tetragonal Sc2NiAl8 (P4/mmm)
functional: r²SCAN+SOC
volume of the conventional unit cell: 180.6 Å³
number of atoms in the cell: 11

2H-WS2 (P63/mmc)
functional: rev-vdW-DF2
volume of the conventional unit cell: 108.4 Å³
number of formula units Z: 2

monoclinic Sn2Sb2O5 (P21/c)
functional: DFT-r2SCAN
volume of the unit cell: 1112 Å³
number of atoms in the cell: 72

orthorhombic Sc3HfN4 (Cmmm)
functional: MACE-MPA-0 (machine-learned potential)
unit cell volume: 183.2 Å³
number of formula units Z: 2

MgV2Se4 (P-3m1)
functional: r²SCAN+rVV10
unit-cell volume: 145.2 Å³
number of atoms in the cell: 7
volume per atom: 20.74 Å³

orthorhombic Y2InGaN4 (Amm2)
functional: DFT-PBEsol
unit cell volume: 248.6 Å³
number of formula units Z: 2

tetragonal Ba2BiTaO6 (I4/m)
functional: SevenNet-l3i5 (machine-learned potential)
unit cell volume (Z = 2): 324.7 Å³

triclinic NaLiCdSiS2Se2 (P1)
functional: PET-MAD-S 1.6 (machine-learned potential)
volume of the unit cell: 191.3 Å³
number of formula units Z: 1

TaO2(NO3) (Immm)
functional: DFT-HSE06
cell volume (Z = 4): 526.1 Å³

PtSnSi (F-43m)
functional: DFT-r2SCAN
unit cell volume (Z = 4): 234.2 Å³
volume per atom: 19.52 Å³

tetragonal BaV2SnO6 (P4/mmm)
functional: DFT-PBEsol
remark: doubtful
unit-cell volume: 115.2 Å³
number of atoms in the cell: 10

1:2 ordered perovskite Ba3MgNb2O9
functional: SevenNet-l3i5 (machine-learned potential)
cell volume (15 atoms): 214.1 Å³